Computed values

hexagonal antiperovskite Ba3SbN; r2SCAN+rVV10; total spin moment 0.00 μB/formula unit
Co1 O3 Sc1 in R3c, No. 161; r²SCAN; total spin moment 0.00 μB/formula unit
Au1 Ca1 N1 Sr1 in Cmcm, No. 63; r²SCAN; total spin moment 0.00 μB/formula unit
AlTiN2 in P4/mmm; r²SCAN; total spin moment 0.00 μB/formula unit
Ni2 P2 U1 in P4/nmm, No. 129; r²SCAN (remark: another spin order may be lower); total spin moment 2.44 μB/formula unit
Ba1 Ca1 H6 Rh2 in P4mm, No. 99; r²SCAN; total spin moment 0.00 μB/formula unit
Co1 Cu2 Ni2 in P-3m1, No. 164; PBEsol; total spin moment 2.77 μB/formula unit
B4 Pr1 in P4/mbm, No. 127; HSE06 (remark: other calculations of this phase find no net moment); total spin moment 2.03 μB/formula unit